Task: estimate the r²SCAN result for Ag3Pt in C2/m.
Answer: convex hull distance ΔE_hull 19 meV atom⁻¹, cohesive energy (E_coh) 3.60 eV atom⁻¹, DOS at E_F 0.32 per eV per atom, band value of the electronic specific heat coefficient 3.00 mJ/(mol K²), ρ 12.95 g/cm^3 and spin-orbit-corrected formation energy per atom -0.011 eV atom⁻¹

Q: What does r²SCAN give for Sr2AuIn3 in Fmmm?
A: The convex hull distance ΔE_hull is 52 meV atom⁻¹, the cohesive energy (E_coh) is 3.00 eV atom⁻¹, the DOS at E_F is 0.40 per eV per atom, the band value of the electronic specific heat coefficient is 5.70 mJ/(mol K²), the ρ is 6.93 g/cm^3 and the spin-orbit-corrected formation energy per atom is -0.638 eV atom⁻¹.

Task: estimate the PBEsol+DMFT result for HfLi2Ti in P4mm.
Answer: Sommerfeld coefficient γ 7.256 mJ/(mol K²)

Q: What does r2SCAN, quasi-harmonic to first order, at constant pressure, with the electrons' part, if any give for hexagonal NbSi2?
A: The heat capacity at constant pressure at 300 K (r2SCAN) is 66.0 J/(mol K).
Experimentally, it has a heat capacity of 64.6 J/(mol K) (298.15 K).